- CuAg4In3 [No. 187]: HSEsol unit cell volume (Z = 1) 153.8 Å³, volume per atom 19.22 Å³
- CuZr [No. 8]: EAM (force field) (remark: doubtful: it relaxed to a cell whose proportions differ from the given one's by over 8%) unit cell volume 291.0 Å³, number of formula units Z 8
- NaLi2FeAs2 [No. 122]: r²SCAN unit cell volume (24 atoms) 458.2 Å³
- MgSnAsP [I212121]: r²SCAN+rVV10 unit cell volume 416.3 Å³, number of atoms in the cell 16, volume per atom 26.02 Å³